{"formula": "Rb3Pm2DyTe6", "sg": "C2/m, #12", "xc": "r2SCAN+rVV10", "electron mass (along b) [m_e]": 0.42, "electron mass (along a) [m_e]": 0.42, "electron mass (normal to the ab plane) [m_e]": 0.72}
{"formula": "BaSrSTe", "sg": "R3m", "xc": "optPBE-vdW", "mean electron effective mass [m_e]": 0.42}
{"formula": "Ba2TeF2", "sg": "I4/mmm, #139", "xc": "r2SCAN+rVV10", "bulk modulus [GPa]": 45}
{"formula": "FeCuO3", "sg": "R-3, #148", "case": "(0001) face, 13.6 Å film", "xc": "r2SCAN+rVV10", "remark": "not the ground state", "net magnetic moment [μB/atom]": 0.60}
{"formula": "Er(OH)3 (erbium(III) hydroxide)", "sg": "P63/m, #176", "xc": "r2SCAN meta-GGA", "isochoric specific heat at 298 K [J/(g K)]": 0.494}
{"formula": "La2ZnSe", "sg": "Cmcm, #63", "xc": "r2SCAN+rVV10", "nearest neighbours (Zn–Zn) [Å]": 2.79, "nearest neighbours (La–Se) [Å]": 3.02}
{"formula": "NaYSn", "sg": "P4/nmm, #129", "xc": "the relaxation of a second structure type (r2SCAN)", "theoretical change of the functional's gap to the half-Heusler form [eV]": 0.89, "change of volume to the half-Heusler form [%]": 13.4}
{"formula": "Ba3MnSb2O9", "sg": "C2/c", "case": "121Sb Mössbauer spectrum", "xc": "r2SCAN meta-GGA", "isomer shift against InSb (Sb) [mm/s]": 7.29, "quadrupole coupling (Sb) [mm/s]": -0.91, "field gradient Vzz (Sb) [×10²¹ V/m²]": 2.08, "field gradient's asymmetry (Sb)": 0.44}
{"formula": "SrRh6Sn3Si", "sg": "P-6m2, #187", "xc": "r2SCAN meta-GGA", "shear modulus [GPa]": 70.4, "Young's modulus [GPa]": 184, "Poisson ratio": 0.30, "density [g/cm³]": 9.42, "hydrostatic bulk modulus [GPa]": 157, "universal anisotropy index": 0.30}
{"formula": "Ba2ScGeS5", "sg": "Cmc21", "xc": "r2SCAN+rVV10", "mean Bader basin volume (Ba) [Å³]": 25.9, "mean Bader basin volume (Sc) [Å³]": 10.9, "mean Bader basin volume (Ge) [Å³]": 15.1, "mean Bader basin volume (S) [Å³]": 30.0}
{"formula": "TiSiO4 (titanium orthosilicate)", "sg": "P21, #4", "xc": "HSE06 hybrid DFT", "theoretical smallest direct gap [eV]": 5.443}
{"formula": "SnAsS", "sg": "P-3m1, #164", "case": "orbitals: As S Sn", "xc": "r2SCAN+rVV10", "share of As s in the states at a free layer's Fermi level [%]": 0.00, "share of As p in the states at a free layer's Fermi level [%]": 52, "share of S s in the states at a free layer's Fermi level [%]": 0.00, "share of S p in the states at a free layer's Fermi level [%]": 20, "share of Sn s in the states at a free layer's Fermi level [%]": 11, "share of Sn p in the states at a free layer's Fermi level [%]": 14}